tetragonal Li3Pt2As (lithium platinum arsenide) (I4_1/amd, no. 141); r2SCAN meta-GGA; mean Bader charge (Li) 0.86 e; mean Bader charge (Pt) -1.05 e; mean Bader charge (As) -0.47 e